Calculated properties

crystal  space group  case  method  remark  result
Ba3Tb2O5Cl2  I4/mmm  holes  r2SCAN + spin-orbit coupling  -  Seebeck coefficient α for a doping density of 1e+18/cm³ at 600 K 667 μV/K; Seebeck coefficient α for a doping density of 1e+19/cm³ at 600 K 469 μV/K; Seebeck coefficient α for a doping density of 1e+20/cm³ at 600 K 278 μV/K; Seebeck coefficient α for a doping density of 1e+21/cm³ at 600 K 135 μV/K
Ba2Ge5Si3O18  P-6  holes  r2SCAN + spin-orbit coupling  -  Seebeck coefficient α for a doping density of 1e+18/cm³ at 600 K 757 μV/K; Seebeck coefficient α for a doping density of 1e+19/cm³ at 600 K 559 μV/K; Seebeck coefficient α for a doping density of 1e+20/cm³ at 600 K 360 μV/K; Seebeck coefficient α for a doping density of 1e+21/cm³ at 600 K 162 μV/K
LuBiO4  P21/c  holes  r2SCAN + spin-orbit coupling  The undoped crystal's own electrons and holes change the coefficient by 10 μV/K or more up to 10¹⁹ per cm³ at 900 K, and the second set's often at heavier doping and lower temperature too. Those values, of which some even have their sign reversed, hang on the gap, and on giving electrons and holes the same relaxation time. r2SCAN usually makes a gap too narrow. HSE06 gives these bands a gap of 2.15 eV; The holes are so heavy that they may hop rather than move in bands, which the calculation assumes  Seebeck coefficient α for a doping density of 1e+18/cm³ at 600 K 806 μV/K; Seebeck coefficient α for a doping density of 1e+19/cm³ at 600 K 608 μV/K; Seebeck coefficient α for a doping density of 1e+20/cm³ at 600 K 410 μV/K; Seebeck coefficient α for a doping density of 1e+21/cm³ at 600 K 217 μV/K
monoclinic BiLaO₄  C2/c, no. 15  conduction electrons  HSE06 + spin-orbit coupling  -  Seebeck coefficient α for a doping density of 1e+18/cm³ at 600 K -483 μV/K; Seebeck coefficient α for a doping density of 1e+19/cm³ at 600 K -288 μV/K; Seebeck coefficient α for a doping density of 1e+20/cm³ at 600 K -118 μV/K
hexagonal NaLa₂C₃O₉F  P-6m2, no. 187  conduction electrons  r2SCAN + spin-orbit coupling  The electrons are so heavy that they may hop rather than move in bands, which the calculation assumes  Seebeck coefficient α for a doping density of 1e+18/cm³ at 600 K -762 μV/K; Seebeck coefficient α for a doping density of 1e+19/cm³ at 600 K -564 μV/K; Seebeck coefficient α for a doping density of 1e+20/cm³ at 600 K -366 μV/K; Seebeck coefficient α for a doping density of 1e+21/cm³ at 600 K -174 μV/K
monoclinic AsSe₂  C2/m, no. 12  conduction electrons  r2SCAN + spin-orbit coupling  The undoped crystal's own electrons and holes change the coefficient by 10 μV/K or more up to 10¹⁹ per cm³ at 900 K, and the second set's often at heavier doping and lower temperature too. Those values hang on the gap, and on giving electrons and holes the same relaxation time. r2SCAN usually makes a gap too narrow. HSE06 gives these bands a gap of 1.08 eV  Seebeck coefficient α for a doping density of 1e+18/cm³ at 600 K -502 μV/K; Seebeck coefficient α for a doping density of 1e+19/cm³ at 600 K -311 μV/K; Seebeck coefficient α for a doping density of 1e+20/cm³ at 600 K -144 μV/K; Seebeck coefficient α for a doping density of 1e+21/cm³ at 600 K -67 μV/K
monoclinic SnZnAg₂TeS₃  Cm, no. 8  conduction electrons  HSE06 + spin-orbit coupling  -  Seebeck coefficient α for a doping density of 1e+18/cm³ at 600 K -357 μV/K; Seebeck coefficient α for a doping density of 1e+19/cm³ at 600 K -174 μV/K; Seebeck coefficient α for a doping density of 1e+20/cm³ at 600 K -68 μV/K
Cs2SrV4O12  P4/mmm  holes  HSE06 + spin-orbit coupling  -  Seebeck coefficient α for a doping density of 1e+18/cm³ at 600 K 739 μV/K; Seebeck coefficient α for a doping density of 1e+19/cm³ at 600 K 541 μV/K; Seebeck coefficient α for a doping density of 1e+20/cm³ at 600 K 344 μV/K; Seebeck coefficient α for a doping density of 1e+21/cm³ at 600 K 161 μV/K